Sr(OH)2 (Pnma), Li on Sr's site by r²SCAN with HSE06 band edges (remark: further charges may be stable) → (0/-) defect level above the top of the valence band 1.82 eV, (0/-) defect level below the bottom of the conduction band 4.09 eV
HgIn4P4S (#160), F replacing S by r²SCAN+rVV10 with HSE06 band edges (remark: further charges may be stable) → (+/-) defect level above the top of the valence band 1.14 eV, (+/-) defect level below the bottom of the conduction band 0.03 eV